Simulation summary

crystal, space group, case, theory, result
orthorhombic platinum tin antimonide (Pt3Sn2Sb), Cmcm, -, DFT (r2SCAN), ε_1 at 633 nm -7.6; imaginary part of the dielectric function at 633 nm 16
monoclinic intermetallic YScPt2, P21/m, -, DFT (r2SCAN), width of the hyperbolic region 0.00 eV; ⟨ε_2^inter⟩ (800–2500 nm) 31
Na3NpO4(OH)2, Fdd2, -, DFT (r2SCAN), energy above the hull (EAH) 5 meV/atom; E_coh 4.50 eV atom⁻¹; density ρ 4.42 g/cm³; spin-orbit-corrected formation energy per atom -2.088 eV atom⁻¹
tetragonal intermetallic BaIrZnAl2, P4/mmm, 193Ir Mössbauer effect, DFT (r2SCAN), isomeric shift of iridium referred to Ir metal 0.67 mm/s
La5Cu2Au3Al15, I4mm, -, DFT (r2SCAN), "Au 5d electron count per atom (filled states) 9.5; gold 5d band centre (filled states only, Fermi level at zero) -5.73 eV; Al 3p electron count per atom (filled states) 2.2; aluminum 3p band centre (filled states only, Fermi level at zero) -3.01 eV"
rhombohedral magnesium nickel oxide (MgNiO2), R-3m, -, hybrid DFT (HSE06), calculated smallest direct gap 5.25 eV
tetragonal calcium lanthanum aluminum nitride (Ca2LaAlN), P4/mmm, -, HISS, lowest ω_opt(Γ) (< 0 if imaginary) 66.72 cm^-1
monoclinic titanium osmium copper telluride (Ti16Os3Cu3Te2), C2/m, -, HSE06+D3, mean atomic volume 15.1 A^3/atom
tetragonal aluminum chromium sulfide (Al2CrS4), I-4, -, r2SCAN shifted to the HSE06 gap, calculated absorption onset relative to the band gap 0.03 eV; lowest photon energy with direct absorption coefficient α_dir ≥ 10 μm⁻¹ 2.97 eV; coefficient of direct absorption for 589 nm light 0.00 per μm; limiting efficiency of a 0.5-micrometre-thick solar cell based on the direct absorption spectrum 10.4 %
SrCa(O2)(OH)2, P2/m, -, DFT (r2SCAN), magnetization M 0.00 μB/atom
monoclinic calcium zirconium vanadium oxide (Ca2ZrVO6), P21/c, -, r2SCAN+U, mean local plus induced spin moment per V atom 1 Bohr magnetons
triclinic MgCo2(PO4)2F2, P-1, -, r2SCAN+U, d_NN(P–O) 1.50 Å; d_NN(Co–O) 1.87 Å; d_NN(Mg–F) 1.99 Å
triclinic C12H15N3O, P-1, -, r2SCAN+rVV10, electron effective mass at 3° from the b axis 3.4 m_0; effective mass of conduction electrons along a direction inclined 11° to the reciprocal lattice vector a* 14 m_0; effective electron mass at 12° to the c direction 30 m_0
monoclinic zirconium rhodium bismuth antimonide (Zr2Rh2BiSb), Pm, -, DFT (r2SCAN), hole eff. mass (b direction) 0.52 m_0; hole effective mass at 9° from the a* axis 0.56 m_0; hole effective mass at 9° from the c axis 0.64 m_0
orthorhombic barium nickel fluoride (BaNiF5), P212121, -, r2SCAN+U and HSE06, C11 65.9 GPa; C12 44.2 GPa; C13 29.5 GPa; C22 84.4 GPa; C23 44.0 GPa; C33 127 GPa
orthorhombic In3AlSbAs3, Amm2, -, PET-OMat-S (machine-learned potential), lowest ω_opt(Γ) (< 0 if imaginary) 38.01 cm^-1